First-principles data

Compound	Symmetry	System	Functional	Remark	Result
Ti4Bi2O11	#12	V_Ti, site 4i at 0.12 0 0.53	r2SCAN with HSE06 band edges	By its imaginary polar vibration the perfect crystal would distort at 0 K, and these numbers are for the undistorted form	zero-phonon line for electron capture in charge state 0 2.30 eV; reorganisation energy λ for electron capture by a centre of charge 0 1.35 eV; avg. phonon energy (e⁻ capture at q = 0) 90 meV; classical barrier for nonradiative electron capture in the 0 charge state 0.17 eV; peak emission energy E_em for electron capture at charge 0 (if radiative) 0.95 eV; PL FWHM (300 K, electron capture, initial charge 0) 0.85 eV
NaYRuH6	F-43m	interstitial Ru	r2SCAN with HSE06 band edges	further charges may be stable	no-phonon line energy for hole trapping by the defect in charge state +1 2.50 eV; reorganization energy for hole capture by the q = +1 defect 0.44 eV; mean phonon energy E_ph for capture of a hole by the +1 charge state 158 meV; lower-bound Huang-Rhys factor for capture of a hole by the defect with charge +1 2.8; classical hole capture barrier (q = +1) 2.45 eV; vertical emission energy for radiative hole capture by the +1 state 2.07 eV
pyrochlore-type Zr2La2O7	-	La_Zr	r2SCAN with HSE06 band edges	-	zero-phonon line for electron capture in charge state 0 4.58 eV; reorganisation energy λ for electron capture by a centre of charge 0 1.24 eV; avg. phonon energy (e⁻ capture at q = 0) 54 meV; lower-bound estimate of the Huang–Rhys parameter S for electron trapping in charge state 0 23.0; classical barrier for nonradiative electron capture in the 0 charge state 2.25 eV; peak emission energy E_em for electron capture at charge 0 (if radiative) 3.34 eV
KTaS5	P21/c	As on S's site, site 4e at 0.45 0.08 0.05	r2SCAN with HSE06 band edges	-	zero-phonon line for electron capture in charge state 0 1.25 eV; reorganisation energy λ for electron capture by a centre of charge 0 0.59 eV; avg. phonon energy (e⁻ capture at q = 0) 23 meV; lower-bound estimate of the Huang–Rhys parameter S for electron trapping in charge state 0 25.5; classical barrier for nonradiative electron capture in the 0 charge state 0.18 eV; peak emission energy E_em for electron capture at charge 0 (if radiative) 0.66 eV